First-principles data

According to PET-OMat-S (machine-learned potential), Co4ZnIn3 (space group #123) has an elastic tensor component C44 of 81.81 GPa, a Poisson's ratio (Voigt–Reuss–Hill average) of 0.312, a longitudinal wave velocity of the polycrystalline aggregate of 4.698 km s⁻¹, a v_t (polycrystal) of 2.454 km s⁻¹ and an elastic-constant Debye temperature T_D of 336.1 K.
At the PET-MAD-S 1.6 (machine-learned potential) level, Mg2LaCdP3 (space group P63/mmc) shows an elastic tensor component C44 of 27.42 GPa, a Poisson's ratio (Voigt–Reuss–Hill average) of 0.256, a longitudinal wave velocity of the polycrystalline aggregate of 5.192 km s⁻¹, a v_t (polycrystal) of 2.974 km s⁻¹ and an elastic-constant Debye temperature T_D of 341.0 K.
At the MACE-MPA-0 (machine-learned potential) level, URuAl5 (space group #123) (remark: not the ground state) shows an elastic tensor component C44 of 87.76 GPa, a Poisson's ratio (Voigt–Reuss–Hill average) of 0.214, a longitudinal wave velocity of the polycrystalline aggregate of 5.788 km s⁻¹, a v_t (polycrystal) of 3.492 km s⁻¹ and an elastic-constant Debye temperature T_D of 437.3 K.
At the optB88-vdW level, LiNbRhTl (space group #216) shows an elastic tensor component C44 of 68.71 GPa, a Poisson's ratio (Voigt–Reuss–Hill average) of 0.339, a longitudinal wave velocity of the polycrystalline aggregate of 4.424 km s⁻¹, a v_t (polycrystal) of 2.185 km s⁻¹ and an elastic-constant Debye temperature T_D of 287.5 K.
At the PET-OMAD-S (machine-learned potential) level, HfTi5C3 (space group #157) shows an elastic tensor component C44 of 48.20 GPa and a Poisson's ratio (Voigt–Reuss–Hill average) of 0.254.
At the PET-OMAD-S (machine-learned potential) level, Rh2Mg2Sn (space group #164) shows an elastic tensor component C44 of 34.18 GPa, a Poisson's ratio (Voigt–Reuss–Hill average) of 0.322, a longitudinal wave velocity of the polycrystalline aggregate of 4.740 km s⁻¹, a v_t (polycrystal) of 2.427 km s⁻¹ and an elastic-constant Debye temperature T_D of 307.9 K.
At the PET-OMat-S (machine-learned potential) level, Fe3Co2Pd (space group #123) shows an elastic tensor component C44 of 99.87 GPa, a Poisson's ratio (Voigt–Reuss–Hill average) of 0.325, a longitudinal wave velocity of the polycrystalline aggregate of 5.477 km s⁻¹, a v_t (polycrystal) of 2.788 km s⁻¹ and an elastic-constant Debye temperature T_D of 403.2 K.
At the SevenNet-0 (machine-learned potential) level, HfNbO4 (space group #119) shows an elastic tensor component C44 of 15.46 GPa, a Poisson's ratio (Voigt–Reuss–Hill average) of 0.418, a longitudinal wave velocity of the polycrystalline aggregate of 5.322 km s⁻¹, a v_t (polycrystal) of 1.997 km s⁻¹ and an elastic-constant Debye temperature T_D of 281.3 K.
At the PET-OMat-S (machine-learned potential) level, Rh2Co (space group P-3m1) shows an elastic tensor component C44 of 104.7 GPa, a Poisson's ratio (Voigt–Reuss–Hill average) of 0.266, a longitudinal wave velocity of the polycrystalline aggregate of 5.893 km s⁻¹, a v_t (polycrystal) of 3.329 km s⁻¹ and an elastic-constant Debye temperature T_D of 466.6 K.
According to DFT-r2SCAN, Ba3Fe2SnO9 (space group #164) has an elastic tensor component C44 of 84.60 GPa, a maximum local spin moment of 3.412 μB, a Poisson's ratio (Voigt–Reuss–Hill average) of 0.249, a longitudinal wave velocity of the polycrystalline aggregate of 6.451 km s⁻¹, a v_t (polycrystal) of 3.729 km s⁻¹ and an elastic-constant Debye temperature T_D of 526.1 K.
According to PET-OMAD-S+D3(BJ) (machine-learned potential), CaZnSi2N4 (space group #82) has an elastic tensor component C44 of 113.0 GPa, a Poisson's ratio (Voigt–Reuss–Hill average) of 0.313, a longitudinal wave velocity of the polycrystalline aggregate of 7.821 km s⁻¹, a v_t (polycrystal) of 4.079 km s⁻¹ and an elastic-constant Debye temperature T_D of 612.6 K.
At the SevenNet-l3i5 (machine-learned potential) level, RuIr4 (space group #166) shows an elastic tensor component C44 of 107.4 GPa, a Poisson's ratio (Voigt–Reuss–Hill average) of 0.344, a longitudinal wave velocity of the polycrystalline aggregate of 5.064 km s⁻¹, a v_t (polycrystal) of 2.471 km s⁻¹ and an elastic-constant Debye temperature T_D of 339.7 K.